Calculated properties

Compound; Symmetry; System; Theory; Remark; Result
PbMn3(BO3)4; R32; -; r2SCAN+U; -; "magnitude of ms(Mn) with SOC 3.26 Bohr magnetons; net spin magnetisation including spin-orbit coupling 11.00 μB per formula unit"
GeO₆Te₂; No. 14; Vac_O defect, 4e (0.19, 0.09, 0.24); r2SCAN with HSE06 band edges; further charges may be stable; "zero-phonon transition energy for electron capture by the q = +1 defect 2.98 eV; relaxation energy for electron capture in charge state +1 0.99 eV; mean energy of the phonons coupled to electron capture by a center of charge +1 48 meV; lower bound to the Huang-Rhys S factor for electron capture at a centre in charge state +1 20.3; classical NMP barrier (e⁻ capture, initial charge state +1) 1.01 eV; PL peak position for radiative electron capture by the +1 charge state 1.99 eV"
BrTe₂; No. 8; -; r2SCAN+rVV10; -; conduction-band effective mass 0.86 m_e
amorphous Bi-Pb-Te-O (cation ratio Bi:Pb:Te = 70:21:9); -; -; r2SCAN with HSE06's shift; a learned potential made the glass; "calculated optical band gap Eg from the Tauc plot 3.04 eV; index of refraction at 633 nm 2.307"
BaYSn₂ intermetallic; No. 123; -; r2SCAN; elastically unstable; ρ 6.00 g cm⁻³
Ra₂AmS₆ (radium americium sulfide); No. 137; -; r2SCAN+rVV10 shifted to the HSE06 gap; -; "calculated absorption threshold measured from the band-gap energy 0.14 eV; direct-transition absorption onset at α = 10 × 10⁴ cm⁻¹ 1.16 eV; direct absorption coefficient at 589 nm 5.2 per μm; photovoltaic efficiency limit of a 0.5 μm film from direct optical transitions 25.9 %"
BaRh₄As₂ (barium rhodium arsenide); No. 136; -; r2SCAN; -; enthalpy of formation -0.6 eV/atom
Br₃ClS₄Ti₂; No. 1; -; BEEF-vdW; -; enthalpy of formation -1.1 eV/atom
Th2B2C3; Pnnm; -; r2SCAN; -; density of states at the Fermi level with spin-orbit coupling 0.18 per eV per atom
mullite-type Al₈B₄O₁₈; -; (101̄) face, terminated by 4 O, with Al, half a layer of Al₂O₂B₄ and O beneath, from the bulk band edges; HSE06; -; VBM depth below vacuum 9.8 eV
Ga4AlAs3Sb2; R3m; -; r2SCAN+SOC; -; average volume per atom 25 A^3/atom
AlBa₂O₆Sb; No. 225; -; r2SCAN; -; "shear modulus 103 GPa; modulus of elasticity 256 GPa; negative ratio of transverse to axial strain 0.24; ρ 6.81 g cm⁻³; inverse volume compressibility 166 GPa; universal anisotropy factor AU 0.92"